compound & symmetry & functional & result \\
\hline
BaRuGa3 & Cmcm, #63 & r2SCAN & magnetic moment 0.00 μB/formula unit \\
CuAl2-type dimolybdenum boride & - & r2SCAN & total magnetic moment 0.00 μB per formula unit \\